Calculated properties

| Compound | Space group | Theory | Result |
|---|---|---|---|
| NdMnSi | P4/nmm, #129 | r2SCAN meta-GGA | single-crystal elastic constant C11 152 GPa; single-crystal elastic constant C12 33.1 GPa; single-crystal elastic constant C13 48.9 GPa; single-crystal elastic constant C33 113 GPa; single-crystal elastic constant C44 53.8 GPa; single-crystal elastic constant C66 69.4 GPa |
| BaCaAg3 | Cmcm, #63 | r2SCAN meta-GGA | single-crystal elastic constant C11 40.3 GPa; single-crystal elastic constant C12 26.3 GPa; single-crystal elastic constant C13 27.7 GPa; single-crystal elastic constant C22 66.3 GPa; single-crystal elastic constant C23 35.9 GPa; single-crystal elastic constant C33 63.2 GPa |
| BaAu2ZnGa | I-4m2 | r2SCAN meta-GGA | single-crystal elastic constant C11 93.5 GPa; single-crystal elastic constant C12 45.7 GPa; single-crystal elastic constant C13 57.0 GPa; single-crystal elastic constant C33 72.3 GPa; single-crystal elastic constant C44 25.0 GPa; single-crystal elastic constant C66 3.5 GPa |
| V2Pd5Pt5 | C2/m, #12 | r2SCAN meta-GGA | single-crystal elastic constant C11 285 GPa; single-crystal elastic constant C12 180 GPa; single-crystal elastic constant C13 177 GPa; single-crystal elastic constant C22 292 GPa; single-crystal elastic constant C23 179 GPa; single-crystal elastic constant C33 286 GPa |
| CrV(PO4)2 | P1, #1 | r2SCAN+U | single-crystal elastic constant C24 -3.8 GPa; single-crystal elastic constant C25 -1.5 GPa; single-crystal elastic constant C26 -10.8 GPa; single-crystal elastic constant C34 0.8 GPa; single-crystal elastic constant C35 -7.3 GPa; single-crystal elastic constant C36 -9.3 GPa |
| RhOF | P2_1, #4 | r2SCAN meta-GGA | single-crystal elastic constant C44 64.2 GPa; single-crystal elastic constant C55 56.8 GPa; single-crystal elastic constant C66 128 GPa; single-crystal elastic constant C15 1.9 GPa; single-crystal elastic constant C25 -3.4 GPa; single-crystal elastic constant C35 -5.7 GPa |
| ScFe2NiC | P4/mmm | r2SCAN meta-GGA | single-crystal elastic constant C11 308 GPa; single-crystal elastic constant C12 83.3 GPa; single-crystal elastic constant C13 82.8 GPa; single-crystal elastic constant C33 290 GPa; single-crystal elastic constant C44 49.6 GPa; single-crystal elastic constant C66 54.8 GPa |
| Li2In2GeSe6 | Cc, #9 | r2SCAN+rVV10 and r2SCAN | single-crystal elastic constant C44 14.2 GPa; single-crystal elastic constant C55 17.6 GPa; single-crystal elastic constant C66 17.2 GPa; single-crystal elastic constant C15 -3.9 GPa; single-crystal elastic constant C25 -1.9 GPa; single-crystal elastic constant C35 -2.9 GPa |